First-principles data

With r²SCAN, we obtain for orthorhombic Ru2ZnB (ruthenium zinc boride) (Cmcm) an absolute value of eQV_zz/h at the zinc nucleus of 2.12 MHz, a highest ν_NQR(Zn) of 0.599 MHz, a B-site Vzz of 0.30 ×10²¹ V/m², a ηQ(B) of 0.90, an absolute value of eQV_zz/h at the boron nucleus of 0.290 MHz and a highest ν_NQR(B) of 0.164 MHz. With r²SCAN, we obtain for orthorhombic Cr-Ni-Rh-Pt compound CrNiRhPt (Pmmm) an absolute value of eQV_zz/h at the nickel nucleus of 5.73 MHz, a highest ν_NQR(Ni) of 2.88 MHz, a Rh-site Vzz of 3.33 ×10²¹ V/m² and a ηQ(Rh) of 0.93. With r2SCAN+U, we obtain for orthorhombic NaCoF3 (sodium cobalt fluoride) (Pnma) an absolute value of eQV_zz/h at the cobalt nucleus of 96.9 MHz and a highest ν_NQR(Co) of 20.5 MHz. Calculations on tetragonal Ti-V-Fe compound Ti2VFe (P4/mmm) with r²SCAN yield an absolute value of eQV_zz/h at the vanadium nucleus of 4.94 MHz, a highest ν_NQR(V) of 1.06 MHz, a Fe-site Vzz of -3.32 ×10²¹ V/m² and a ηQ(Fe) of 0.00. With r²SCAN, we obtain for orthorhombic RbNa2LiH4 (rubidium sodium lithium hydride) (Cmcm) an absolute value of eQV_zz/h at the sodium nucleus of 0.114 MHz, a highest ν_NQR(Na) of 0.060 MHz, a Li-site Vzz of 0.115 ×10²¹ V/m², a ηQ(Li) of 0.71, an absolute value of eQV_zz/h at the lithium nucleus of 0.111 MHz and a highest ν_NQR(Li) of 0.060 MHz. Calculations on orthorhombic TaCoP (tantalum cobalt phosphide) (Pnma) with r²SCAN yield an absolute value of eQV_zz/h at the cobalt nucleus of 17.0 MHz, a highest ν_NQR(Co) of 3.53 MHz, a P-site Vzz of 1.86 ×10²¹ V/m² and a ηQ(P) of 0.08. Calculations on orthorhombic Cs2LiCaBr5 (cesium lithium calcium bromide) (Cmc21) with r2SCAN+rVV10 yield an absolute value of eQV_zz/h at the calcium nucleus of 1.54 MHz and a highest ν_NQR(Ca) of 0.295 MHz. With r²SCAN, we obtain for monoclinic K4V2O5S2 (C2/m) an absolute value of eQV_zz/h at the sulfur nucleus of 7.55 MHz and a highest ν_NQR(S) of 4.14 MHz. Calculations on trigonal CsAl(SeO4)2 (P-3) with r²SCAN yield an absolute value of eQV_zz/h at the aluminum nucleus of 0.090 MHz, a highest ν_NQR(Al) of 0.027 MHz, a Se-site Vzz of -7.06 ×10²¹ V/m² and a ηQ(Se) of 0.00. Calculations on monoclinic Hf2ZnSb (hafnium zinc antimonide) (P21/m) with r²SCAN yield an absolute value of eQV_zz/h at the antimony nucleus of 62.2 MHz and a highest ν_NQR(Sb) of 16.9 MHz. Calculations on trigonal Ba3Bi2MgO9 (barium bismuth magnesium oxide) (P-3m1) with r²SCAN yield an absolute value of eQV_zz/h at the magnesium nucleus of 0.277 MHz and a highest ν_NQR(Mg) of 0.083 MHz. Calculations on trigonal KUPuCl6 (potassium uranium plutonium chloride) (P-31c) with r2SCAN+U yield an absolute value of eQV_zz/h at the chlorine nucleus of 6.37 MHz and a highest ν_NQR(Cl) of 3.24 MHz. Calculations on monoclinic Hf-Ti-Nb compound HfTi4Nb (P21/m) with r²SCAN yield an absolute value of eQV_zz/h at the niobium nucleus of 38.3 MHz and a highest ν_NQR(Nb) of 6.32 MHz. With r²SCAN, we obtain for orthorhombic In-Ga-Sn compound InGa2Sn4 (Cmmm) an absolute value of eQV_zz/h at the gallium nucleus of 12.6 MHz and a highest ν_NQR(Ga) of 6.56 MHz. With r2SCAN+U, we obtain for orthorhombic chromium arsenate (CrAsO4) (Pnma) an absolute value of eQV_zz/h at the arsenic nucleus of 41.4 MHz and a highest ν_NQR(As) of 21.4 MHz. With r2SCAN+rVV10, we obtain for KLiCeBr6 (P-31c) an absolute value of eQV_zz/h at the lithium nucleus of 0.0084 MHz, a highest ν_NQR(Li) of 0.0042 MHz, a Ce-site Vzz of -0.176 ×10²¹ V/m², a ηQ(Ce) of 0.00, a Br-site Vzz of 7.82 ×10²¹ V/m² and a ηQ(Br) of 0.59. With r2SCAN+rVV10, we obtain for monoclinic CsNaYCl5 (cesium sodium yttrium chloride) (C2/c) an absolute value of eQV_zz/h at the sodium nucleus of 2.00 MHz, a highest ν_NQR(Na) of 1.03 MHz, an Y-site Vzz of 3.94 ×10²¹ V/m² and a ηQ(Y) of 0.28. Calculations on monoclinic InGa2CrS6 (indium gallium chromium sulfide) (C2/c) with r²SCAN yield an absolute value of eQV_zz/h at the gallium nucleus of 12.7 MHz, a highest ν_NQR(Ga) of 7.24 MHz, a Cr-site Vzz of -0.48 ×10²¹ V/m², a ηQ(Cr) of 0.59, an absolute value of eQV_zz/h at the chromium nucleus of 1.75 MHz and a highest ν_NQR(Cr) of 0.924 MHz. With r²SCAN, we obtain for orthorhombic KTaB2O6 (Pmn21) an absolute value of eQV_zz/h at the tantalum nucleus of 1206 MHz, a highest ν_NQR(Ta) of 256 MHz, a B-site Vzz of 2.63 ×10²¹ V/m², a ηQ(B) of 0.25, an absolute value of eQV_zz/h at the boron nucleus of 2.58 MHz and a highest ν_NQR(B) of 1.30 MHz. With r2SCAN+rVV10, we obtain for orthorhombic Sr2CaP4 (strontium calcium phosphide) (Fdd2) an absolute value of eQV_zz/h at the calcium nucleus of 2.82 MHz and a highest ν_NQR(Ca) of 0.584 MHz. Calculations on orthorhombic RbLiPaS3 (rubidium lithium protactinium sulfide) (Cmcm) with r2SCAN+rVV10 yield an absolute value of eQV_zz/h at the lithium nucleus of 0.051 MHz and a highest ν_NQR(Li) of 0.029 MHz. Calculations on Ba(OH)F (Pmn21) with r²SCAN yield an absolute value of eQV_zz/h at the oxygen nucleus of 7.50 MHz, a highest ν_NQR(O) of 2.25 MHz, a H-site Vzz of 4.07 ×10²¹ V/m², a ηQ(H) of 0.02, an absolute value of eQV_zz/h at the hydrogen nucleus of 0.282 MHz and a highest ν_NQR(H) of 0.212 MHz. With r2SCAN+rVV10, we obtain for hexagonal La10Bi3Sb3 (lanthanum bismuth antimonide) (P-62m) an absolute value of eQV_zz/h at the antimony nucleus of 74.6 MHz and a highest ν_NQR(Sb) of 20.2 MHz. With r²SCAN, we obtain for tetragonal Sr2Ir4GeSb3 (P-4m2) an absolute value of eQV_zz/h at the germanium nucleus of 33.0 MHz and a highest ν_NQR(Ge) of 5.50 MHz. Calculations on triclinic BaCuCo2Cl8 (barium copper cobalt chloride) (P-1) with r2SCAN+U+rVV10 yield an absolute value of eQV_zz/h at the copper nucleus of 85.7 MHz, a highest ν_NQR(Cu) of 42.8 MHz, a Co-site Vzz of -1.60 ×10²¹ V/m², a ηQ(Co) of 0.40, an absolute value of eQV_zz/h at the cobalt nucleus of 16.2 MHz and a highest ν_NQR(Co) of 3.41 MHz. Calculations on Ba2Ca2Bi2S (I4/mmm) with r2SCAN+rVV10 yield an absolute value of eQV_zz/h at the calcium nucleus of 4.89 MHz, a highest ν_NQR(Ca) of 1.05 MHz, a Bi-site Vzz of -7.46 ×10²¹ V/m², a ηQ(Bi) of 0.00, an absolute value of eQV_zz/h at the bismuth nucleus of 76.1 MHz and a highest ν_NQR(Bi) of 12.7 MHz. Calculations on rhombohedral KSr3Cu4Cl12 (potassium strontium copper chloride) (R32) with r2SCAN+U+rVV10 yield an absolute value of eQV_zz/h at the strontium nucleus of 15.1 MHz and a highest ν_NQR(Sr) of 2.33 MHz. With r²SCAN, we obtain for RbScS2 (R-3m) an absolute value of eQV_zz/h at the scandium nucleus of 3.64 MHz, a highest ν_NQR(Sc) of 0.780 MHz, a S-site Vzz of -0.55 ×10²¹ V/m², a ηQ(S) of 0.00, an absolute value of eQV_zz/h at the sulfur nucleus of 0.928 MHz and a highest ν_NQR(S) of 0.464 MHz. Calculations on triclinic LiEuP3O9 (P-1) with r²SCAN yield an absolute value of eQV_zz/h at the europium nucleus of 358 MHz and a highest ν_NQR(Eu) of 107 MHz. With r2SCAN+U, we obtain for Na2FeReO6 (R-3) an absolute value of eQV_zz/h at the oxygen nucleus of 2.62 MHz and a highest ν_NQR(O) of 0.782 MHz. Calculations on Ba2AmSbO6 (R-3) with r²SCAN yield an absolute value of eQV_zz/h at the antimony nucleus of 1.84 MHz, a highest ν_NQR(Sb) of 0.551 MHz, an O-site Vzz of 6.88 ×10²¹ V/m², a ηQ(O) of 0.13, an absolute value of eQV_zz/h at the oxygen nucleus of 4.26 MHz and a highest ν_NQR(O) of 1.27 MHz. Calculations on SrMg2Ga6 (Immm) with r²SCAN yield an absolute value of eQV_zz/h at the magnesium nucleus of 4.09 MHz and a highest ν_NQR(Mg) of 1.22 MHz.